Calculated properties

Fe2HLi3O14P4 (#2) was studied in r2SCAN+U, where its b-axis hole effective mass equals 34 m0.

Within r2SCAN+rVV10, Au3K2RbSb2 (#166) is found to have a m* of holes parallel to the (001) plane of 0.68 m0 and an effective mass of holes in the c direction of 0.26 m0.

Within r2SCAN+U+rVV10, AgCl6CrCs (#5) is found to have a b-axis hole effective mass of 4.9 m0 and an effective mass of holes at 7° to the a-axis of 26 m0.

Within r2SCAN+rVV10, Br5CdK2Na (#36) is found to have an effective mass of holes in the c direction of 3.1 m0, a hole mass along the a-axis of 9.4 m0 and a b-axis hole effective mass of 44 m0.